DFT results

formula	space group	functional	result
Au2CdSiTe4	No. 121	r2SCAN	unit-cell volume 494.5 Å³; number of atoms in the cell 16; volume per atom 30.90 Å³
Au2SnF8	No. 2	r2SCAN	unit cell volume (11 atoms) 164.3 Å³; volume per atom 14.94 Å³
FeSc2Si2	No. 71	SevenNet-0 (machine-learned potential)	unit cell volume 163.2 Å³; number of atoms in the cell 10
CaLaSn2	Pmmn	r2SCAN	unit cell volume 250.9 Å³; number of atoms in the cell 8; volume per atom 31.36 Å³
V2Pt3	No. 65	r2SCAN+D4	conventional cell volume 288.0 Å³; number of atoms in the cell 20
SrLuNi3Si5	No. 46	PBE	volume of the unit cell (40 atoms) 622.0 Å³; volume per atom 15.55 Å³
Na2TlBC2	P-6m2	PET-MAD-S 1.6 (machine-learned potential)	volume of the conventional unit cell 90.79 Å³; number of formula units Z 1
NaSnFe2F9	No. 15	PBE+U	conventional cell volume 722.8 Å³; number of atoms in the cell 52
Ru3Co5	No. 25	PBEsol	unit cell volume 92.19 Å³; number of formula units Z 1
Li11Ti24N36	No. 10	r2SCAN	cell volume (Z = 1) 693.7 Å³; volume per atom 9.770 Å³
AlVO3	R-3	r2SCAN	unit-cell volume (hexagonal axes, Z = 6) 278.1 Å³; volume per atom 9.270 Å³
CrRh2	No. 194	PBEsol	unit-cell volume 76.90 Å³; number of formula units Z 2